Computed values

crystal & symmetry & method & bulk modulus [GPa] & experiment \\
\hline
B1 GaN & - & r2SCAN & 244 & bulk modulus 208 GPa (NaCl type, high-pressure phase, equation-of-state fit, high-pressure X-ray diffraction) \\
V5Ru4Pt & P4/mmm & r2SCAN & 224 & - \\
NbIrSe4 & Cm & r2SCAN+rVV10 & 45 & - \\
ordered Ti4InN2Se0.5S0.5 & Imm2 & PET-OMAD-S (machine-learned potential) & 147 & - \\